According to HSE06, CoDySi (P4/nmm, tetragonal) has a unit cell volume of 103.2 Å³ and a number of atoms in the cell of 6.
According to PBEsol, ZnPt₄Fe (P4/mmm, tetragonal) has a unit cell volume of 84.74 Å³ and a number of formula units Z of 1.